crystal & symmetry & method & result \\
\hline
InScO$_{3}$ & R3c & DFT (PBEsol) & volume of the conventional unit cell (hexagonal axes, 30 atoms) 363.9 Å³ \\
TiGeSi2N4O2 & P1 & DFT (PBE) & unit cell volume (10 atoms) 135.4 Å³ \\
PbZrSr$_{2}$O$_{6}$ & Pmna & DFT (PBEsol) & volume of the unit cell (Z = 2) 283.8 Å³; volume per atom 14.19 Å³ \\
GaCu$_{2}$Ca$_{3}$ & P4/mmm & MACE-MPA-0 (machine-learned potential) & unit-cell volume (Z = 1) 140.1 Å³; volume per atom 23.35 Å³ \\
WNb$_{4}$Ta$_{3}$ & Pmmm & DFT (LDA) & volume of the conventional unit cell (Z = 1) 135.6 Å³ \\
Pt$_{6}$Rh$_{2}$CoSc$_{3}$ & C2/m & PET-OMat-S (machine-learned potential) & cell volume (24 atoms) 373.4 Å³; volume per atom 15.56 Å³ \\
Pd$_{8}$Sb$_{2}$P & C2/m & DFT (r2SCAN) & unit cell volume 354.4 Å³; number of atoms in the cell 22; volume per atom 16.11 Å³ \\
Cd$_{2}$Rb$_{2}$SSe$_{2}$ & C2/m & DFT (PBEsol) & volume of the unit cell 428.1 Å³; number of formula units Z 2 \\
TcScB$_{4}$ & Cmmm & DFT (r2SCAN) & volume of the unit cell (24 atoms) 229.4 Å³ \\
CaCuAs & I41md & DFT (r2SCAN) & cell volume (12 atoms) 242.4 Å³ \\
C$_{18}$H$_{18}$Br$_{2}$N$_{2}$O$_{2}$ & P-1 & DFT (LDA) & unit-cell volume (Z = 1) 387.5 Å³ \\
NiErSrH$_{5}$ & P2$_{1}$/m & DFT (r2SCAN) & unit cell volume (Z = 2) 174.2 Å³ \\
rock-salt titanium mononitride & Fm-3m & DFT (PBE) & unit-cell volume 76.72 Å³; number of formula units Z 4; volume per atom 9.590 Å³ \\
ZnHgCd$_{2}$Te$_{4}$ & Amm2 & PET-OMAD-S+D3(BJ) (machine-learned potential) & unit-cell volume (16 atoms) 503.8 Å³ \\
InAu & Pm-3m & PET-OMat-S (machine-learned potential) & cell volume (Z = 1) 43.12 Å³ \\
IrAgCuAl9 & P4mm & DFT (PBE) & unit cell volume (12 atoms) 186.8 Å³ \\